DFT results

crystal; symmetry; system; functional; remark; result
MgO; -; (Ti_Mg + H_i) complex; HSE06; -; "transition level above valence band (0/-1) 5.58 eV; transition level below conduction band (0/-1) 0.97 eV"
BiScTe3; R3m, no. 160; Pb_Bi center; r²SCAN+rVV10 with HSE06 band edges; -; "transition level above valence band (0/-1) 0.01 eV; transition level below conduction band (0/-1) 1.28 eV"
CaAl2Si2-type BaCd2As2; P-3m1, no. 164; Cd_As center; HSE06; further charges may be stable; "transition level above valence band (+3/+2) 0.10 eV; transition level below conduction band (+3/+2) 0.88 eV; transition level above valence band (+2/+1) 0.33 eV; transition level below conduction band (+2/+1) 0.65 eV; transition level above valence band (+1/0) 0.52 eV; transition level below conduction band (+1/0) 0.46 eV"
Cu2MgO4; I4_1/a, no. 88; Cu_i center; HSE06; further charges may be stable; "transition level above valence band (+2/+1) 1.40 eV; transition level below conduction band (+2/+1) 0.72 eV"
La3MgAlS7; P63; Be on Al's site; HSE06; -; "transition level above valence band (+1/-1) 0.73 eV; transition level below conduction band (+1/-1) 2.64 eV"
2H-MoS2; -; Fe_i center; r²SCAN+rVV10 with HSE06 band edges; -; "transition level above valence band (+2/+1) 0.10 eV; transition level below conduction band (+2/+1) 1.37 eV; transition level above valence band (+1/0) 0.84 eV; transition level below conduction band (+1/0) 0.64 eV; transition level above valence band (0/-1) 1.27 eV; transition level below conduction band (0/-1) 0.20 eV"
SrGa2O4; P2_1, no. 4; Eu_Sr center, position 2a, x/a = 0.2, y/b = 0, z/c = 0.04; r²SCAN with HSE06 band edges; -; "transition level above valence band (+1/0) 2.97 eV; transition level below conduction band (+1/0) 1.84 eV"
CdZnTe2; I-42d, no. 122; Sm_Cd center; HSE06; 4f levels left out; "transition level above valence band (+1/0) 1.86 eV; transition level below conduction band (+1/0) 0.01 eV"
Ba3Al3As5; R-3c, no. 167; Se_As center, Wyckoff 18e, x = 0.63, y = 0, z = 0.25; HSE06; -; "transition level above valence band (+1/0) 1.85 eV; transition level below conduction band (+1/0) 0.09 eV; transition level above valence band (0/-1) 1.90 eV; transition level below conduction band (0/-1) 0.04 eV"
MgGeO3 ilmenite; -; Ge_Mg center; HSE06; further charges may be stable; "transition level above valence band (+2/0) 4.07 eV; transition level below conduction band (+2/0) 1.86 eV"
ZnSb2O4; P42/mbc; Zn on Sb's site; HSE06; further charges may be stable; "transition level above valence band (+1/-1) 0.84 eV; transition level below conduction band (+1/-1) 2.79 eV"
LiSbF6; R-3, no. 148; O_F center; HSE06; -; "transition level above valence band (+1/0) 2.00 eV; transition level below conduction band (+1/0) 5.76 eV; transition level above valence band (0/-1) 5.12 eV; transition level below conduction band (0/-1) 2.64 eV"
RbLiMoO4; Cc; interstitial H; HSE06; -; "transition level above valence band (+1/0) 4.07 eV; transition level below conduction band (+1/0) 2.06 eV; transition level above valence band (0/-1) 5.17 eV; transition level below conduction band (0/-1) 0.97 eV"
inverse spinel Zn2SnO4; Imma; Sn on Zn's site, site 4c at 0.25 0.25 0.25; r²SCAN with HSE06 band edges; further charges may be stable; "transition level above valence band (+2/+1) 2.71 eV; transition level below conduction band (+2/+1) 0.11 eV; transition level above valence band (+1/0) 2.79 eV; transition level below conduction band (+1/0) 0.03 eV"
PbB4O7; Pmn2_1, no. 31; Cl_O center, position 2a, x/a = 0, y/b = 0.76, z/c = 0.39; r²SCAN with HSE06 band edges; further charges may be stable; "transition level above valence band (+1/0) 5.17 eV; transition level below conduction band (+1/0) 0.46 eV"
GaAl3P4; P-43m, no. 215; P_i center; HSE06; further charges may be stable; "transition level above valence band (+3/+1) 0.13 eV; transition level below conduction band (+3/+1) 2.18 eV; transition level above valence band (+1/-1) 1.35 eV; transition level below conduction band (+1/-1) 0.97 eV"
SrSnO3; Imma, no. 74; Li_Sr center; r²SCAN with HSE06 band edges; The perfect crystal gains by a distortion that a defect or a carrier set off in another calculation, so it is probably unstable at 0 K, and these numbers are for the undistorted form; "transition level above valence band (0/-1) 0.97 eV; transition level below conduction band (0/-1) 2.50 eV"
delafossite CuGaO2; R-3m; interstitial O; r²SCAN with HSE06 band edges; -; "transition level above valence band (+1/0) 0.78 eV; transition level below conduction band (+1/0) 1.67 eV; transition level above valence band (0/-1) 1.88 eV; transition level below conduction band (0/-1) 0.57 eV"
CdGa4P4S; R3m, no. 160; V_Cd center; DD-RSH-CAM; further charges may be stable; "transition level above valence band (-1/-2) 0.97 eV; transition level below conduction band (-1/-2) 1.54 eV"
Ge(TeO3)2; P2_1/c, no. 14; F_O center, Wyckoff 4e, x = 0.27, y = 0.71, z = 0.59; r²SCAN with HSE06 band edges; -; "transition level above valence band (+1/0) 3.18 eV; transition level below conduction band (+1/0) 2.19 eV; transition level above valence band (0/-1) 4.08 eV; transition level below conduction band (0/-1) 1.29 eV"
α-Mg2V2O7; P2_1/c, no. 14; Vac_O center, Wyckoff 4e, x = 0.25, y = 0.14, z = 0.68; HSE06; further charges may be stable; "transition level above valence band (+2/+1) 2.34 eV; transition level below conduction band (+2/+1) 2.44 eV"
SrAs2O6; P-31m, no. 162; Li_Sr center; r²SCAN with HSE06 band edges; -; "transition level above valence band (0/-1) 1.54 eV; transition level below conduction band (0/-1) 4.05 eV"
Na2PtH6; Fm-3m, no. 225; Pt_Na center; HSE06; -; "transition level above valence band (+1/0) 2.59 eV; transition level below conduction band (+1/0) 2.02 eV; transition level above valence band (0/-1) 3.19 eV; transition level below conduction band (0/-1) 1.42 eV; transition level above valence band (-1/-2) 4.57 eV; transition level below conduction band (-1/-2) 0.04 eV"
HfO2; Pca2_1, no. 29; (Mg_Hf + Ta_Hf) complex; r2SCAN; -; transition level above valence band (-1/-2) 4.27 eV
SrSn(PO4)2; C2/c, no. 15; Li_Sr center; HSE06; further charges may be stable; "transition level above valence band (0/-1) 0.69 eV; transition level below conduction band (0/-1) 5.13 eV"
AgSnO(AsO4); C2/c, no. 15; F_O center, Wyckoff 4e, x = 0, y = 0.08, z = 0.25; HSE06; -; "transition level above valence band (+1/0) 2.25 eV; transition level below conduction band (+1/0) 0.04 eV"
β-Si3N4; P6_3/m, no. 176; (C_Si + Mg_Si) complex; HSE06; the host may rearrange around C_Si–Mg_Si(+1); "transition level above valence band (+1/0) 0.58 eV; transition level below conduction band (+1/0) 5.19 eV"
Sr5Ga6O14; P2_1/c, no. 14; Li_Sr center, Wyckoff 4e, x = 0.16, y = 0.09, z = 0.47; HSE06; further charges may be stable; "transition level above valence band (+1/0) 0.66 eV; transition level below conduction band (+1/0) 4.10 eV; transition level above valence band (0/-1) 0.72 eV; transition level below conduction band (0/-1) 4.05 eV"
wurtzite GaN; P63mc; Al on Ga's site next to As on N's site; r2SCAN; -; "transition level above valence band (+2/+1) -0.35 eV; transition level above valence band (+1/0) 0.08 eV"
BaAgScS3; Pnma, no. 62; F_S center, Wyckoff position 4c at (0.41, 0.25, 0.07); HSE06; -; "transition level above valence band (+1/0) 1.84 eV; transition level below conduction band (+1/0) 0.04 eV"
NaNO; P21/c; C on O's site, site 4e at 0.27 0.55 0.18; HSE06; -; "transition level above valence band (+2/+1) 0.57 eV; transition level below conduction band (+2/+1) 4.33 eV; transition level above valence band (+1/0) 1.48 eV; transition level below conduction band (+1/0) 3.41 eV; transition level above valence band (0/-1) 3.99 eV; transition level below conduction band (0/-1) 0.91 eV"
Ca3Al2P4; C2/c, no. 15; C_P center, crystallographic site 8f, atomic coordinates (0.16, 0.09, 0.94); r²SCAN with HSE06 band edges; -; "transition level above valence band (0/-1) 0.33 eV; transition level below conduction band (0/-1) 1.60 eV"